We ran r2SCAN+U on tetragonal Mn2 O6 V1 in P42/mnm, tetragonal (temperature: 600 K) and found that its lattice thermal conductivity along the a axis is 9.7 W m-1 K-1, its κL along b is 9.7 W m-1 K-1 and its κph ∥ c is 17 W m-1 K-1.